First-principles data

ThMgSb (I4/mmm) / DFT (PBE) / unit cell volume: 324.2 Å³ / number of formula units Z: 4
Au2CdF8 (C2/m) / DFT-LDA / unit cell volume: 308.9 Å³ / number of formula units Z: 2 / volume per atom: 14.04 Å³